Calculated properties

Within r2SCAN, stishovite (SiO<sub>2</sub>) (P4<sub>2</sub>/mnm) is found to have a volume of the unit cell (Z = 2) of 46.74 Å³.